Computed values

formula  system  method  remark  result
wurtzite beryllium oxide  diffusion of interstitial Zr, 2+ charge state  DFT-HSE06  If the spin changes on the way, to 2 unpaired electrons, the barrier in r2SCAN could be as low as 1.98 eV  migration energy in the (0 0 1) plane 2.03 eV
ZnS  In migration by the interstitial mechanism, zinc-blende, charge +3  DFT-HSE06  In r2SCAN a form with the displaced host atom further from the guest, or the host further rearranged, lies up to 0.3 eV below the lowest compact form; this method missed its lab check  Em (3D) 1.61 eV
3C-silicon carbide  diffusion of the As_{Si}-V_{Si} complex, 1+ charge state  CCSD(T) embedded in RPA+  In r2SCAN the search met a form with two or more host atoms on other elements' sites, 2.7 eV under the path's top; The program warned of excitonic_instability at the lowest form or on the highest hop, so an electronic state may not be the lowest; At the highest saddle the closed shell isn't the lowest electronic state; If the spin changes on the way, to 2 unpaired electrons, the barrier in r2SCAN could be as low as 5.59 eV; If the spin changes on the way, to 2 unpaired electrons, the barrier in HSE06 could be as low as 6.25 eV; The program warned of gap_may_close; The region's orbitals weren't clearly set apart from the rest in both structures, so the two regions may not be alike; The program warned of embedding_orbital_count_uncertain and gap_may_close; this method missed its lab check  Em (3D) 6.73 eV
tetragonal strontium titanate  diffusion of interstitial Ag, 2+ charge state, unpaired electrons: 1  DFT-r2SCAN  -  Em (3D) 2.00 eV